Computed values

r²SCAN+U run on CoRh2IrO8 [P2/m] finished: bulk resistivity times mean free path along the axis where the product is largest = 33.4 ×10⁻¹⁶ Ω m², degree of spin polarization of the current = -29 %
DFT-r2SCAN run on tetragonal Mg-Pd-Al compound Mg4PdAl [I422] finished: bulk resistivity times mean free path along the axis where the product is largest = 16.0 ×10⁻¹⁶ Ω m²
DFT-r2SCAN run on Ca3ScHf2P6 [C2/m] finished: bulk resistivity times mean free path along the axis where the product is largest = 63.9 ×10⁻¹⁶ Ω m²
DFT-r2SCAN run on hexagonal CaLaNi4Ge2 (calcium lanthanum nickel germanide) [P-6m2] finished: bulk resistivity times mean free path along the axis where the product is largest = 53.0 ×10⁻¹⁶ Ω m²